Crystal & Symmetry & Functional & Magnetic moment per formula unit [μB] \\
\hline
Hf4ZrC5 & I4/m, no. 87 & r²SCAN & 0.00 \\